First-principles data

According to r2SCAN meta-GGA, SrPd2Ge2 (I4/mmm) has a cell volume (Z = 2) of 199.4 Å³.
At the SG4 level, SrCaLa2Rh (P4/mmm) shows a cell volume of 182.0 Å³ and a number of atoms in the cell of 5.
At the DFT (PBEsol) level, Sn5Ge4Pb (R3m) shows a cell volume (hexagonal axes) of 914.8 Å³, a number of atoms in the cell of 30 and a volume per atom of 30.49 Å³.
According to PET-OMat-S+D3(BJ) (machine-learned potential), PBr3 (P63) has a cell volume (8 atoms) of 265.6 Å³.
At the r2SCAN meta-GGA level, Ba2Mg3Si4 (Cmcm) shows a cell volume of 871.2 Å³ and a number of atoms in the cell of 36.
According to r2SCAN meta-GGA, NiIr4 (R-3m) has a cell volume (hexagonal axes) of 204.1 Å³ and a number of atoms in the cell of 15.
At the MACE-MPA-0 (machine-learned potential) level, V12Ir3Rh (Fm-3) shows a cell volume (64 atoms) of 858.9 Å³ and a volume per atom of 13.42 Å³.
At the PET-OMat-S (machine-learned potential) level, Y3Ga8 (Immm) shows a cell volume of 448.9 Å³ and a number of formula units Z of 2.